Simulation summary

Task: estimate the r2SCAN+rVV10 result for In₃OTe (space group Pm-3m, no. 221).
Answer: volume of the unit cell (Z = 1) 118.4 Å³

Q: What does r²SCAN give for CaGa₂As₂ (space group R-3m, no. 166)?
A: The unit-cell volume (hexagonal axes, Z = 3) is 343.8 Å³.

Task: estimate the r²SCAN result for Ti2Cu3 (space group I4/mmm).
Answer: volume of the unit cell 136.4 Å³ and number of atoms in the cell 10

Q: What does r²SCAN give for dicobalt trisulfide (Co₂S₃) (space group C2/m, no. 12)?
A: The unit cell volume is 304.2 Å³ and the number of formula units Z is 4.

Q: What does PET-OMat-S (machine-learned potential) give for rock-salt zirconium mononitride?
A: The conventional cell volume is 97.06 Å³, the number of formula units Z is 4 and the volume per atom is 12.13 Å³.

Task: estimate the PET-OMAD-S (machine-learned potential) result for TaNbC₂ (space group C2/m, no. 12).
Answer: cell volume 263.8 Å³, number of atoms in the cell 24 and volume per atom 10.99 Å³

Task: estimate the HSE result for WC-type molybdenum monocarbide.
Answer: unit cell volume 20.29 Å³, number of atoms in the cell 2 and volume per atom 10.14 Å³

Q: What does rev-vdW-DF2 give for Hf₃S₅Te (space group R3, no. 146)?
A: The cell volume (hexagonal axes, Z = 3) is 649.6 Å³ and the volume per atom is 24.06 Å³.